Simulation summary

r²SCAN predicts that Sn3Co2Ti3 [P-62m] has a modulus of rigidity of 67.3 GPa, a Young's modulus of elasticity of 170 GPa, a Poisson's ratio of 0.26, a crystal density of 7.57 g/cm³, an inverse volume compressibility of 118 GPa and a universal elastic anisotropy index of 0.11.
r2SCAN+rVV10 gives Cr4WTa5 [P4/mmm] a heat of formation of 0.07 eV atom⁻¹.